Calculated properties

SrCeTa$_2$O$_8$ in C2
functional: r²SCAN
cell volume V: 315.4 Å³
number of atoms in the cell: 24

ordered Ge$_{0.5}$Si$_{0.5}$O$_2$ in Imm2
functional: SevenNet-0+D3(BJ) (machine-learned potential)
cell volume V: 417.8 Å³
number of atoms in the cell: 48

SrLi$_4$Ge$_3$ in P4/mmm
functional: HSE12s+SOC
cell volume V: 169.2 Å³
number of formula units Z: 1

CsWSbO$_6$ in Imma
functional: r²SCAN
cell volume V: 547.9 Å³
number of atoms in the cell: 36

InGaS2 in R3m
functional: rev-vdW-DF2
cell volume V (hexagonal axes): 287.9 Å³
number of formula units Z: 3

Sm$_4$Fe$_3$B$_6$ in R$\bar{3}$m
functional: GGA-PBE
cell volume V (hexagonal axes): 558.1 Å³
number of atoms in the cell: 39

LaSc15Ta16O64 in C2
functional: r²SCAN
cell volume V (Z = 2): 2262 Å³

Sc$_3$VFe$_5$ in C2/c
functional: r²SCAN
cell volume V (36 atoms): 544.0 Å³
volume per atom: 15.11 Å³

BaAl2SiSn in P3m1
functional: GGA-PBEsol
cell volume V (Z = 1): 131.4 Å³

HfMo$_2$Mn in Fm$\bar{3}$m
functional: r²SCAN
cell volume V (16 atoms): 257.4 Å³

HfCuSn in P6$_3$mc
functional: r²SCAN+SOC
cell volume V (6 atoms): 110.0 Å³
volume per atom: 18.33 Å³

Ba3Sc2ZrS7O2 in C2/m
functional: r²SCAN
cell volume V: 675.9 Å³
number of formula units Z: 2

Ta2CrCo in Fm-3m
functional: LDA
cell volume V: 220.2 Å³
number of atoms in the cell: 16
volume per atom: 13.76 Å³

AlBNSb in P$\bar{6}$m2
functional: PBE+D3(BJ)
cell volume V (Z = 1): 63.89 Å³

NaRuO$_3$ in Pnma
functional: HSE
cell volume V: 211.2 Å³
number of atoms in the cell: 20

ZnGa$_2$AlGeN$_5$ in P1
functional: r²SCAN
cell volume V (Z = 2): 223.4 Å³
volume per atom: 11.17 Å³

Cu$_4$SbAs in P4mm
functional: optB88-vdW
cell volume V: 94.55 Å³
number of formula units Z: 1

NiSb$_2$ in I4/mcm
functional: r²SCAN
cell volume V: 240.2 Å³
number of formula units Z: 4

HfZrCN in P-6m2
functional: r²SCAN
cell volume V (Z = 2): 98.69 Å³
volume per atom: 12.34 Å³

KSrSb in P4/nmm
functional: r²SCAN
cell volume V: 224.9 Å³
number of atoms in the cell: 6
volume per atom: 37.49 Å³

Nb$_2$Zn in P4/nmm
functional: HSE
cell volume V: 102.5 Å³
number of formula units Z: 2
volume per atom: 17.08 Å³

ZrVCu$_2$Ga$_4$ in P4mm
functional: HSE12s
cell volume V: 122.8 Å³
number of formula units Z: 1

PtPdNi$_2$Si$_4$ in Pm
functional: GGA-PBEsol
cell volume V: 106.0 Å³
number of formula units Z: 1

SnGe3S4 in C2/m
functional: r²SCAN
cell volume V: 338.4 Å³
number of formula units Z: 2